First-principles data

- RuIr2Cu [P4/mmm]: r²SCAN mean interband ε2 from 800 to 2500 nm 84
- C12H8CoN10 [C2/m]: r²SCAN+rVV10 nearest neighbours (C–H) 1.08 Å, nearest neighbours (C–N) 1.17 Å, nearest neighbours (N–N) 1.32 Å, nearest neighbours (Co–N) 1.92 Å